First-principles data

r2SCAN predicts that CaBi₂F₈ (space group #139) has an E_hull of 72 meV/atom, an energy of cohesion of 4.23 eV atom⁻¹, a mass density of 5.85 g/cc and a heat of formation with spin-orbit effects included of -2.873 eV atom⁻¹.
r2SCAN predicts that Tl2PbZn2S4 (space group C2/m) has a formation enthalpy of -0.66 eV atom⁻¹.